r2SCAN run on Sc₂Cu₂Be₁₅ (space group R3̄m, No. 166) finished: unit-cell volume (hexagonal axes) = 559.7 Å³, number of formula units Z = 3, volume per atom = 9.820 Å³
PBE run on Pb₂SnGeCl₈ (space group Pm, No. 6) finished: volume of the unit cell = 363.9 Å³, number of atoms in the cell = 12
r2SCAN run on MoCo₈ (space group I4/mmm, No. 139) (remark: doubtful) finished: volume of the unit cell = 204.1 Å³, number of formula units Z = 2
RPBE run on Sc₂In (space group P6₃/mmc, No. 194) finished: volume of the unit cell (6 atoms) = 143.2 Å³
r2SCAN run on ZrSn (space group Cmcm, No. 63) finished: cell volume = 184.9 Å³, number of formula units Z = 4
r²SCAN+SOC run on Rh₃Al (space group P6₃/mmc, No. 194) finished: volume of the conventional unit cell (Z = 2) = 109.4 Å³
LDA run on MnNi₂Cu (space group Cmmm, No. 65) (remark: not the ground state) finished: unit cell volume = 83.68 Å³, number of atoms in the cell = 8
PBE run on Co₄SiSb₂ (space group I4/mcm, No. 140) finished: unit cell volume (Z = 4) = 398.7 Å³
MACE-MPA-0 (machine-learned potential) run on ZnAs (space group Pbca) finished: unit cell volume (Z = 8) = 326.4 Å³
HSE06 run on InGaPAs (space group Pmm2, No. 25) finished: volume of the unit cell (8 atoms) = 193.8 Å³
r²SCAN+D3(BJ) run on InBi5S2Se2Te5 (space group Cm) finished: unit-cell volume (Z = 2) = 951.9 Å³
r2SCAN run on NaAu2Bi (space group Fm-3m) finished: unit cell volume = 346.6 Å³, number of formula units Z = 4
r²SCAN+U run on weberite-type Ag₂NiInF₇ finished: unit-cell volume = 620.4 Å³, number of formula units Z = 4
r2SCAN run on Cu₂SiO₃ (space group Imm2, No. 44) finished: cell volume V (Z = 2) = 128.9 Å³
r²SCAN+rVV10 run on ZrSSe (space group P3m1, No. 156) finished: volume of the unit cell (Z = 1) = 72.75 Å³
r2SCAN run on Mo₄Al₁₇ (space group C2/c, No. 15) finished: volume of the unit cell (84 atoms) = 1276 Å³
PBE run on WC-type MoP finished: unit cell volume = 29.02 Å³, number of formula units Z = 1
r2SCAN run on Ni3SnN (space group Pm-3m) finished: unit cell volume = 57.80 Å³, number of formula units Z = 1
r2SCAN run on NaNbO3 (space group R3c) finished: unit cell volume (hexagonal axes) = 359.1 Å³, number of formula units Z = 6, volume per atom = 11.97 Å³
PBEsol run on LiZnAuSn (space group F4̄3m, No. 216) finished: conventional cell volume = 274.9 Å³, number of atoms in the cell = 16
LDA run on InScS₃ (space group P6₃/mmc, No. 194) finished: unit cell volume = 221.3 Å³, number of atoms in the cell = 10, volume per atom = 22.13 Å³
HSE06 run on PbPdO₂ (space group Imma, No. 74) finished: conventional cell volume = 243.5 Å³, number of atoms in the cell = 16
r²SCAN+rVV10 run on K2TeSe4 (space group C2/m) finished: cell volume V (14 atoms) = 414.3 Å³
PBEsol run on Cd₅Cu (space group Pmmm, No. 47) finished: unit cell volume = 114.2 Å³, number of atoms in the cell = 6